{"formula": "hexagonal close-packed Sn", "xc": "PET-MAD-S 1.6 (machine-learned potential)", "E − E_β-Sn [meV per atom]": 111.7}